DFT results

| formula | space group | system | theory | work function [eV] |
|---|---|---|---|---|
| intermetallic SrTl3 | - | (111)-oriented film, roughly 8 Å in thickness, outermost Sr sites occupied by Ba | r2SCAN meta-GGA | 2.77 |
| intermetallic Co13Ga3 | Amm2 | (111) surface, Co7Ga termination above Co6Ga2 | r2SCAN meta-GGA | 4.99 |